Calculated properties

ScIn3Se6 (space group R3m) | r2SCAN+rVV10 | atomic volume: 27 Å³ per atom
Ar (space group #166), under 2 GPa | r2SCAN+D3(BJ) | atomic volume: 29 Å³ per atom